Simulation summary

wolframite-type gallium orthotantalate / r2SCAN / unit-cell volume: 127.2 Å³ / number of formula units Z: 2 / volume per atom: 10.60 Å³
AlIn3Pd4 (P4/mmm, tetragonal) / r2SCAN / volume of the unit cell: 133.1 Å³ / number of formula units Z: 1
TaSbS5 (I4mm) / PBEsol / cell volume V: 459.4 Å³ / number of atoms in the cell: 14
SrBiO3 (C2/c) / r2SCAN / unit-cell volume (Z = 8): 624.0 Å³
Mo4Si3W (I4/mcm, tetragonal) / r2SCAN / unit cell volume: 456.6 Å³ / number of atoms in the cell: 32
GeO4Ti (I-4, tetragonal) / r2SCAN / unit cell volume: 245.6 Å³ / number of formula units Z: 2
Cs2PuTe6U2 (C2/m, monoclinic) / r²SCAN+rVV10 / cell volume V: 955.7 Å³ / number of atoms in the cell: 22
Hf2RuGe2 (Cmmm) / r2SCAN / unit-cell volume: 171.1 Å³ / number of formula units Z: 2 / volume per atom: 17.11 Å³
B15AsN16 (C2/m) / HSE06+D3 / conventional cell volume: 1295 Å³ / number of atoms in the cell: 128
Ag2KPSe4 (I-42m, tetragonal) / PBEsol / unit cell volume (Z = 2): 403.6 Å³ / volume per atom: 25.22 Å³
Ti5MoSb2 (P42/mcm) / r2SCAN / cell volume (16 atoms): 277.8 Å³
Ge2MnZr2 (P4/mbm, tetragonal) / r2SCAN / cell volume V: 180.3 Å³ / number of atoms in the cell: 10
BiCl8Ge2Rb (P-1, triclinic) / r²SCAN+rVV10 / volume of the conventional unit cell: 363.6 Å³ / number of formula units Z: 1
silicon(IV) selenide (SiSe2) (P3_221, trigonal) / SCAN / cell volume: 229.5 Å³ / number of atoms in the cell: 9
dinickel phosphide (Ni2P) (P-62m, hexagonal) / MS-B86bl / cell volume: 97.48 Å³ / number of atoms in the cell: 9
CsTe3YZn (Cmcm, orthorhombic) / r²SCAN+rVV10 / volume of the unit cell: 853.7 Å³ / number of atoms in the cell: 24 / volume per atom: 35.57 Å³
Ba3O9Sn2Zr (P-3m1, trigonal) / r2SCAN / cell volume V (15 atoms): 215.1 Å³
CuPt-ordered AlAs2Ga / SevenNet-l3i5 (machine-learned potential) / unit cell volume (hexagonal axes): 284.8 Å³ / number of formula units Z: 3
tetrataenite (FeNi) / r2SCAN / cell volume: 22.32 Å³ / number of formula units Z: 1 / volume per atom: 11.16 Å³
rock-salt SnS (Fm-3m) / SevenNet-0 (machine-learned potential) / unit cell volume: 200.2 Å³ / number of atoms in the cell: 8
Ba2Mg3Si (R-3m, rhombohedral) / LDA / cell volume (hexagonal axes): 489.8 Å³ / number of formula units Z: 3
Pb6S2Se3Te (Cm, monoclinic) / revTPSS / volume of the unit cell (Z = 2): 701.6 Å³
L12 Au3Pd / PBEsol / cell volume V (4 atoms): 65.24 Å³ / volume per atom: 16.31 Å³
AuMg2Ni (Fm-3m, cubic) / PBEsol / unit cell volume (Z = 4): 247.1 Å³